Crystal; Space group; System; Method; Remark; Result
Sr5Ca3Si4; Pm; holes; r2SCAN + SOC; The undoped crystal's own electrons and holes change the coefficient by 10 μV/K or more up to 10¹⁸ per cm³ at 600 K and up to 10¹⁹ at 900 K, and the second set's often at heavier doping and lower temperature too. Those values, of which some even have their sign reversed, hang on the gap, and on giving electrons and holes the same relaxation time. r2SCAN usually makes a gap too narrow. HSE06 gives these bands a gap of 0.84 eV; "peak relaxation-time-normalized power factor at 300 K 13 ×10¹⁰ W/(m K² s); peak relaxation-time-normalized power factor at 600 K 21 ×10¹⁰ W/(m K² s); peak relaxation-time-normalized power factor at 900 K 25 ×10¹⁰ W/(m K² s)"
TiGeO₄; #14; -; r2SCAN meta-GGA; -; bulk modulus B 244 GPa
NdTaO4; P21/c; -; r2SCAN meta-GGA; -; "electron DOS effective mass 3.1 m_e; effective density of states in the conduction band at 300 K 1.4e+20 cm⁻³; E_CB2 − E_CB1 0.00 eV; m_h* 3.7 m_e; hole density-of-states effective mass 5.4 m_e; VB effective density of states at 300 K 3.1e+20 cm⁻³"
calcium rhodium iridium silicide Ca₂RhIr₃Si₄; #115; -; r2SCAN meta-GGA; -; density of states at the Fermi energy 0.42 per eV per atom
cesium palladium fluoride Cs₂PdF₅; #123; -; r2SCAN meta-GGA; -; electron effective mass along the c axis 0.26 m_e
yttrium manganese germanide Y₂Mn₃Ge₄; #64; -; r2SCAN meta-GGA; -; "magnetic polarization J 0.24 T; spin polarization P at the Fermi energy 0.0 %"
sodium selenide Na₂Se₃; #62; As_Se center, Wyckoff 4c, x = 0.38, y = 0.25, z = 0.2; HSE06 hybrid DFT; -; "(+/0) thermodynamic transition level above the valence band edge 0.11 eV; (+/0) thermodynamic transition level below the conduction band edge 1.29 eV; (0/−) thermodynamic transition level above the valence band edge 1.18 eV; (0/−) thermodynamic transition level below the conduction band edge 0.21 eV"
Nb₆Ru₅Cu intermetallic; #71; -; r2SCAN meta-GGA; -; "plasma frequency 4.26 eV; root mean square (RMS) electron velocity on the Fermi surface 3.47 ×10⁵ m/s; λ × ρ_0 10.7 ×10⁻¹⁶ Ω m²; smallest principal plasma frequency 4.00 eV; maximum plasma frequency 4.38 eV; ρ × λ (best axis) 9.73 ×10⁻¹⁶ Ω m²"
S-Sb-Ge glass (36 at.% Sb and 22 at.% Ge, balance S); -; -; r2SCAN+rVV10; a learned potential made the glass; "specific heat capacity in the harmonic approximation at 500 K 0.331 J/g·K; specific heat capacity in the harmonic approximation at 600 K 0.334 J/g·K"
tusionite (MnSn(BO₃)₂); -; -; r2SCAN+U; -; avg. spin mag. moment per Mn (own + induced) 5 Bohr magnetons
TbBS₃; #33; -; r2SCAN meta-GGA; -; "modulus of rigidity 31.2 GPa; elastic modulus 80.0 GPa; Poisson's ratio 0.28; calculated density 4.58 g/cc; bulk modulus (K) 61.2 GPa; universal anisotropic index 0.69"
ordered InAs₀.₂₅P₀.₇₅; #215; Va_In center, growth conditions giving the lowest defect formation energy; r2SCAN+rVV10 with HSE06 band edges; -; defect formation energy E^f for a mid-gap Fermi level 2.67 eV
Sc₃Ir₂In intermetallic; #123; -; r2SCAN meta-GGA; -; "number of electrons in occupied 3d states per Sc atom 1.8; mean energy of the filled scandium 3d states measured from the Fermi level -2.73 eV; number of electrons in occupied 5d states per Ir atom 8.1; mean energy of the filled iridium 5d states measured from the Fermi level -3.23 eV; number of electrons in occupied 5s states per In atom 1.2; mean energy of the filled indium 5s states measured from the Fermi level -5.83 eV"
nickel indium titanium selenide NiInTiSe₃; #11; -; r2SCAN meta-GGA; -; "logarithmic volume derivative of the magnetic moment 5.86; bulk modulus (K) 34.1 GPa"
MnP-type WP; Pnma; -; HSE12s+SOC; -; density of states N(E) averaged over approximately E_F ± 0.4 eV 0.325 states/eV per atom
La₂IrAg intermetallic; #62; -; r2SCAN meta-GGA; -; "real part of the dielectric constant at a wavelength of 633 nm 1.2; absorptive part ε_2 of the complex permittivity for 633 nm light 17"
ScPdAuIn intermetallic; #216; -; r2SCAN meta-GGA; -; "scandium 3d density of states at the Fermi energy per eV per scandium atom 0.82; palladium 4d density of states at the Fermi energy per eV per palladium atom 0.24; gold 5d density of states at the Fermi energy per eV per gold atom 0.10; indium 5s density of states at the Fermi energy per eV per indium atom 0.043; indium 5p density of states at the Fermi energy per eV per indium atom 0.48"
La₅Ag₃ intermetallic; #123; -; OFR2; -; density of states N(E) averaged over approximately E_F ± 0.4 eV 1.250 states/eV per atom
Ag₂Ga₂TeS₃; #5; Va_Ag center, growth conditions giving the lowest defect formation energy; r2SCAN with HSE06 band edges; further charges may be stable; "formation energy in the 0 charge state with the Fermi level at the valence band maximum 0.93 eV; formation energy in the -1 charge state with the Fermi level at the valence band maximum 1.16 eV"
lithium scandium aluminum oxide LiSc₄AlO₈; #186; without spin polarization; r2SCAN+U; -; ΔH_f -3.60 eV/atom
strontium cadmium oxide SrCdO₂; #166; -; HSE06 hybrid DFT; -; average volume per atom 20.2 Å³ per atom
C₂₉H₂₉NO₈S₂; #1; -; r2SCAN+rVV10; -; "electron DOS effective mass 14 m_e; effective density of states in the conduction band at 300 K 1.4e+21 cm⁻³; E_CB2 − E_CB1 0.03 eV; m_h* 24 m_e; hole density-of-states effective mass 12 m_e; VB effective density of states at 300 K 1e+21 cm⁻³"
chromium gallium tin nitride Cr₄GaSnN₂; #187; -; r2SCAN meta-GGA; -; calculated VBM–CBM gap 0.00 eV
iron gold chromium sulfide FeAu₂CrS₄; #164; -; r2SCAN meta-GGA; -; "avg. spin mag. moment per Fe (own + induced) 1.03 Bohr magnetons; avg. spin mag. moment per Cr (own + induced) 2.89 Bohr magnetons"
Cs2BaPbBr6; P21/c; -; r2SCAN+rVV10; -; "first-neighbor distance r(Pb–Br) 3.00 Å; first-neighbor distance r(Ba–Br) 3.16 Å; first-neighbor distance r(Cs–Br) 3.59 Å"
TeO₂ glass; -; Ni_Te center, site-averaged; HSE06 hybrid DFT; "this method failed its lab check; a learned potential made the glass"; "(−/2−) thermodynamic transition level above the valence band edge 0.75 eV; (−/2−) thermodynamic transition level below the conduction band edge 3.17 eV"
silver indium gallium selenide Ag₂InGaSe₄; #82; Ag_In center, growth conditions giving the lowest defect formation energy; r2SCAN+rVV10 with HSE06 band edges; further charges may be stable; "formation energy in the -1 charge state with the Fermi level at the valence band maximum 1.55 eV; formation energy in the -2 charge state with the Fermi level at the valence band maximum 2.52 eV"
MgTaRuCu intermetallic; #216; -; HSE03; -; "density of states N(E) averaged over approximately E_F ± 0.2 eV 0.503 states/eV per atom; average Fermi velocity 4.978 10⁵ m/s"
mercury cadmium palladium oxide Hg₈Cd₇PdO₁₆; #12; -; HSE06 hybrid DFT; -; "calculated density 8.94 g/cc; decomposition energy (negative if stable) 39 meV/atom"
palladium copper germanide Pd₂CuGe; #63; -; r2SCAN meta-GGA; -; "elastic constant C44 40.1 GPa; elastic constant C55 51.0 GPa; elastic constant C66 35.4 GPa"
barium magnesium oxide BaMg₂O₃; #71; 600 K; r2SCAN meta-GGA; -; "κ_L,a 4.9 W/m-K; b-direction phonon thermal conductivity k_ph 5.7 W/m-K; phonon thermal conductivity parallel to c 4.0 W/m-K"
Cu₂Au₃ intermetallic; #139; -; r2SCAN meta-GGA; metallic, and in good metals electrons carry most of the heat; "bulk-to-shear modulus ratio 5.79; longitudinal speed of sound 3.48 km/s; transverse wave speed c_T 1.31 km/s; average speed of sound 1.48 km/s; T_Debye 178 K; κ_ph,min 0.55 W/m-K"